{"formula": "monoclinic BaSr4O5", "sg": "#12", "xc": "r²SCAN", "highest phonon frequency [cm-1]": 465, "highest longitudinal phonon frequency at gamma [cm-1]": 465, "mean phonon frequency [cm-1]": 208, "Debye temperature of the mean phonon frequency [K]": 400, "widest phonon gap [cm-1]": 0, "zero point energy [meV/atom]": 38.7}
{"formula": "hexagonal Y3MgAlS7", "sg": "#173", "xc": "r²SCAN", "highest phonon frequency [cm-1]": 499, "highest longitudinal phonon frequency at gamma [cm-1]": 499, "mean phonon frequency [cm-1]": 225, "Debye temperature of the mean phonon frequency [K]": 432, "widest phonon gap [cm-1]": 64, "zero point energy [meV/atom]": 41.9}
{"formula": "tetragonal Ba5Gd8Zn4O21", "sg": "#87", "xc": "r²SCAN", "highest phonon frequency [cm-1]": 596, "highest longitudinal phonon frequency at gamma [cm-1]": 586, "mean phonon frequency [cm-1]": 260, "Debye temperature of the mean phonon frequency [K]": 498, "widest phonon gap [cm-1]": 0, "zero point energy [meV/atom]": 48.3}
{"formula": "rhombohedral Hf8C5N3", "sg": "#166", "xc": "r²SCAN", "highest phonon frequency [cm-1]": 692, "mean phonon frequency [cm-1]": 348, "Debye temperature of the mean phonon frequency [K]": 668, "widest phonon gap [cm-1]": 198, "zero point energy [meV/atom]": 64.7, "isochoric specific heat at 298 K [J/(g K)]": 0.200}
{"formula": "orthorhombic Bi3InO7", "sg": "#20", "xc": "r²SCAN", "remark": "has imaginary modes; may be too low, without LO-TO splitting", "highest phonon frequency [cm-1]": 632}
{"formula": "triclinic C14H12Co3N2O12", "sg": "#2", "xc": "r2SCAN+rVV10", "highest phonon frequency [cm-1]": 3729, "mean phonon frequency [cm-1]": 947, "Debye temperature of the mean phonon frequency [K]": 1817, "widest phonon gap [cm-1]": 1477, "zero point energy [meV/atom]": 176.2, "isochoric specific heat at 298 K [J/(g K)]": 0.864}
{"formula": "BaIr2O6", "sg": "P-31m", "xc": "r²SCAN", "remark": "may be too low, without LO-TO splitting", "highest phonon frequency [cm-1]": 681}
{"formula": "Pr2(C2O4)(HPO3)2·4H2O", "sg": "P-1", "xc": "r²SCAN", "highest phonon frequency [cm-1]": 3686, "highest longitudinal phonon frequency at gamma [cm-1]": 3686, "mean phonon frequency [cm-1]": 864, "Debye temperature of the mean phonon frequency [K]": 1658, "widest phonon gap [cm-1]": 852, "zero point energy [meV/atom]": 160.8}